{"formula": "brucite-type Ni(OH)₂", "xc": "r²SCAN+U+rVV10", "conventional cell volume [Å³]": 37.80, "number of formula units Z": 1, "volume per atom [Å³]": 7.560}
{"formula": "rhombohedral BaCaIrGa", "sg": "R3m, rhombohedral", "xc": "r²SCAN+rVV10", "conventional cell volume (hexagonal axes, 12 atoms) [Å³]": 383.5}
{"formula": "tetragonal YCo₄Sb₂", "sg": "P4₂/mnm, tetragonal", "xc": "GGA-PBE", "conventional cell volume [Å³]": 228.8, "number of formula units Z": 2}
{"formula": "tetragonal WGeSi", "sg": "I4mm, tetragonal", "xc": "GGA-PBEsol", "conventional cell volume [Å³]": 84.74, "number of atoms in the cell": 6}
{"formula": "rhombohedral (H₃O)HgF₃", "sg": "R3c, rhombohedral", "xc": "r²SCAN+rVV10", "conventional cell volume (hexagonal axes, 48 atoms) [Å³]": 457.4}
{"formula": "K4Nb2S11", "sg": "Pca21", "xc": "rev-vdW-DF2", "conventional cell volume (Z = 4) [Å³]": 1738}
{"formula": "tetragonal Sc₂Co", "sg": "I4/mcm, tetragonal", "xc": "SCAN+rVV10", "conventional cell volume [Å³]": 218.6, "number of formula units Z": 4}
{"formula": "Ti3GaN", "sg": "Pm-3m", "xc": "HISS", "conventional cell volume (Z = 1) [Å³]": 66.91}
{"formula": "tetragonal Hf₂IrNi", "sg": "P4/mmm, tetragonal", "xc": "MACE-MPA-0 (machine-learned potential)", "conventional cell volume (4 atoms) [Å³]": 67.82}
{"formula": "hexagonal Ti₂VB₄C", "sg": "P6₃/mmc, hexagonal", "xc": "r²SCAN", "conventional cell volume [Å³]": 138.2, "number of formula units Z": 2, "volume per atom [Å³]": 8.640}
{"formula": "monoclinic KPbVO₅", "sg": "C2/c, monoclinic", "xc": "r²SCAN", "conventional cell volume [Å³]": 486.1, "number of formula units Z": 4, "volume per atom [Å³]": 15.19}
{"formula": "monoclinic CH₄N₂Te", "sg": "P2₁/c, monoclinic", "xc": "r²SCAN+D3(BJ)", "conventional cell volume [Å³]": 457.9, "number of formula units Z": 4, "volume per atom [Å³]": 14.31}
{"formula": "ZrSiC2", "sg": "R3m", "xc": "r²SCAN", "conventional cell volume (hexagonal axes, 12 atoms) [Å³]": 160.2}
{"formula": "orthorhombic LaY₁₅Pt₁₆P₁₆", "sg": "Fmm2, orthorhombic", "xc": "r²SCAN", "conventional cell volume [Å³]": 3681, "number of atoms in the cell": 192, "volume per atom [Å³]": 19.17}
{"formula": "tetragonal Cs₂NiPdC₄N₄Br₂", "sg": "I4/mmm, tetragonal", "xc": "r²SCANh", "conventional cell volume [Å³]": 634.3, "number of atoms in the cell": 28}
{"formula": "Ti4GaC2S", "sg": "P-6m2", "xc": "AM05", "conventional cell volume [Å³]": 101.7, "number of formula units Z": 1}